DFT results

We ran DFT-r2SCAN on La4NiSn3 (space group Pmm2) and found that its La 5d partial density of states at the Fermi level per eV per La atom is 0.85, its La 4f partial density of states at the Fermi level per eV per La atom is 0.083, its Ni 3d partial density of states at the Fermi level per eV per Ni atom is 0.48, its Sn 5s partial density of states at the Fermi level per eV per Sn atom is 0.018 and its Sn 5p partial density of states at the Fermi level per eV per Sn atom is 0.37.
When As5GeLa8 (space group I-4) is calculated with r²SCAN+rVV10, the La 5d partial density of states at the Fermi level per eV per La atom is 1.45, the La 4f partial density of states at the Fermi level per eV per La atom is 0.15, the Ge 4s partial density of states at the Fermi level per eV per Ge atom is 0.011, the Ge 4p partial density of states at the Fermi level per eV per Ge atom is 0.26, the As 4s partial density of states at the Fermi level per eV per As atom is 0.009 and the As 4p partial density of states at the Fermi level per eV per As atom is 0.15.
When Ag2AuInMg2Sc2 (space group P-4m2) is calculated with DFT-r2SCAN, the Sc 3d partial density of states at the Fermi level per eV per Sc atom is 1.03, the Ag 4d partial density of states at the Fermi level per eV per Ag atom is 0.060, the Au 5d partial density of states at the Fermi level per eV per Au atom is 0.076, the In 5s partial density of states at the Fermi level per eV per In atom is 0.022 and the In 5p partial density of states at the Fermi level per eV per In atom is 0.38.
When Mn6TiV5 (space group Cmmm) is calculated with DFT-r2SCAN, the Ti 3d partial density of states at the Fermi level per eV per Ti atom is 0.84, the V 3d partial density of states at the Fermi level per eV per V atom is 0.35 and the Mn 3d partial density of states at the Fermi level per eV per Mn atom is 0.41.
We ran DFT-r2SCAN on La3Rh2Ga2 (space group Pbcm) and found that its La 5d partial density of states at the Fermi level per eV per La atom is 0.49, its La 4f partial density of states at the Fermi level per eV per La atom is 0.074, its Rh 4d partial density of states at the Fermi level per eV per Rh atom is 0.25, its Ga 4s partial density of states at the Fermi level per eV per Ga atom is 0.024 and its Ga 4p partial density of states at the Fermi level per eV per Ga atom is 0.48.
When Ga4Ir3RuY2 (space group P-4m2) is calculated with DFT-r2SCAN, the Y 4d partial density of states at the Fermi level per eV per Y atom is 0.44, the Ru 4d partial density of states at the Fermi level per eV per Ru atom is 0.57, the Ir 5d partial density of states at the Fermi level per eV per Ir atom is 0.39, the Ga 4s partial density of states at the Fermi level per eV per Ga atom is 0.052 and the Ga 4p partial density of states at the Fermi level per eV per Ga atom is 0.31.
We ran r²SCAN+rVV10 on CNbS2Ta (space group P3m1) and found that its Ta 5d partial density of states at the Fermi level per eV per Ta atom is 0.34, its Nb 4d partial density of states at the Fermi level per eV per Nb atom is 0.42, its C 2p partial density of states at the Fermi level per eV per C atom is 0.12 and its S 3p partial density of states at the Fermi level per eV per S atom is 0.23.
We ran DFT-r2SCAN on Ag5Mg6Rh (space group Immm) and found that its Rh 4d partial density of states at the Fermi level per eV per Rh atom is 0.54 and its Ag 4d partial density of states at the Fermi level per eV per Ag atom is 0.029.
We ran DFT-r2SCAN on AlGeMn (space group Amm2) and found that its Mn 3d partial density of states at the Fermi level per eV per Mn atom is 0.30, its Al 3p partial density of states at the Fermi level per eV per Al atom is 0.14, its Ge 4s partial density of states at the Fermi level per eV per Ge atom is 0.051 and its Ge 4p partial density of states at the Fermi level per eV per Ge atom is 0.23.
We ran DFT-r2SCAN on Au2OSr4 (space group I4/mmm) and found that its Sr 4d partial density of states at the Fermi level per eV per Sr atom is 0.39, its Au 5d partial density of states at the Fermi level per eV per Au atom is 0.022 and its O 2p partial density of states at the Fermi level per eV per O atom is 0.037.
We ran DFT-r2SCAN on Cu2Mg6Rh (space group P-3m1) and found that its Rh 4d partial density of states at the Fermi level per eV per Rh atom is 0.52 and its Cu 3d partial density of states at the Fermi level per eV per Cu atom is 0.075.
When Ca3Ga7Ir4 (space group C2/m) is calculated with DFT-r2SCAN, the Ca 3d partial density of states at the Fermi level per eV per Ca atom is 0.25, the Ir 5d partial density of states at the Fermi level per eV per Ir atom is 0.45, the Ga 4s partial density of states at the Fermi level per eV per Ga atom is 0.044 and the Ga 4p partial density of states at the Fermi level per eV per Ga atom is 0.32.
When Ga2Gd (space group P6/mmm) is calculated with DFT-r2SCAN, the Gd 5d partial density of states at the Fermi level per eV per Gd atom is 0.68, the Gd 4f partial density of states at the Fermi level per eV per Gd atom is 0.026, the Ga 4s partial density of states at the Fermi level per eV per Ga atom is 0.010 and the Ga 4p partial density of states at the Fermi level per eV per Ga atom is 0.16.
When Ag4LaY3 (space group P4/mmm) is calculated with DFT-r2SCAN, the La 5d partial density of states at the Fermi level per eV per La atom is 1.16, the La 4f partial density of states at the Fermi level per eV per La atom is 0.11, the Y 4d partial density of states at the Fermi level per eV per Y atom is 0.80 and the Ag 4d partial density of states at the Fermi level per eV per Ag atom is 0.059.
When AgMnTe2 (space group P21/m) is calculated with r²SCAN+rVV10, the Ag 4d partial density of states at the Fermi level per eV per Ag atom is 0.075, the Mn 3d partial density of states at the Fermi level per eV per Mn atom is 0.22, the Te 5s partial density of states at the Fermi level per eV per Te atom is 0.008 and the Te 5p partial density of states at the Fermi level per eV per Te atom is 0.59.
When La12Ag5In (space group Immm) is calculated with DFT-r2SCAN, the La 5d partial density of states at the Fermi level per eV per La atom is 1.43, the La 4f partial density of states at the Fermi level per eV per La atom is 0.13, the Ag 4d partial density of states at the Fermi level per eV per Ag atom is 0.080, the In 5s partial density of states at the Fermi level per eV per In atom is 0.028 and the In 5p partial density of states at the Fermi level per eV per In atom is 0.36.
We ran r²SCAN+rVV10 on MnRbS3U (space group Cmcm) and found that its Mn 3d partial density of states at the Fermi level per eV per Mn atom is 0.23, its U 6d partial density of states at the Fermi level per eV per U atom is 0.30, its U 5f partial density of states at the Fermi level per eV per U atom is 0.55 and its S 3p partial density of states at the Fermi level per eV per S atom is 0.032.
We ran DFT-r2SCAN on Y2PdAg6 (space group C2/m) and found that its Y 4d partial density of states at the Fermi level per eV per Y atom is 0.72, its Pd 4d partial density of states at the Fermi level per eV per Pd atom is 0.14 and its Ag 4d partial density of states at the Fermi level per eV per Ag atom is 0.038.
We ran DFT-r2SCAN on In3RhY8 (space group P63mc) and found that its Y 4d partial density of states at the Fermi level per eV per Y atom is 0.13, its Rh 4d partial density of states at the Fermi level per eV per Rh atom is 0.033, its In 5s partial density of states at the Fermi level per eV per In atom is 0.004 and its In 5p partial density of states at the Fermi level per eV per In atom is 0.052.
When Sc3As (space group Pnma) is calculated with DFT-r2SCAN, the Sc 3d partial density of states at the Fermi level per eV per Sc atom is 0.62, the As 4s partial density of states at the Fermi level per eV per As atom is 0.005 and the As 4p partial density of states at the Fermi level per eV per As atom is 0.030.
When HfRuIr6 (space group P4/mmm) is calculated with DFT-r2SCAN, the Hf 5d partial density of states at the Fermi level per eV per Hf atom is 0.32, the Ru 4d partial density of states at the Fermi level per eV per Ru atom is 1.65 and the Ir 5d partial density of states at the Fermi level per eV per Ir atom is 0.62.
When MnNNi2Pd (space group P4/mmm) is calculated with DFT-r2SCAN, the Mn 3d partial density of states at the Fermi level per eV per Mn atom is 0.23, the Ni 3d partial density of states at the Fermi level per eV per Ni atom is 0.85, the Pd 4d partial density of states at the Fermi level per eV per Pd atom is 0.34 and the N 2p partial density of states at the Fermi level per eV per N atom is 0.27.
When Ca6NPt2 (space group P21/c) is calculated with DFT-r2SCAN, the Ca 3d partial density of states at the Fermi level per eV per Ca atom is 0.32, the Pt 5d partial density of states at the Fermi level per eV per Pt atom is 0.075 and the N 2p partial density of states at the Fermi level per eV per N atom is 0.23.
We ran DFT-r2SCAN on Hf3FeN (space group Cmcm) and found that its Hf 5d partial density of states at the Fermi level per eV per Hf atom is 0.57, its Fe 3d partial density of states at the Fermi level per eV per Fe atom is 0.65 and its N 2p partial density of states at the Fermi level per eV per N atom is 0.053.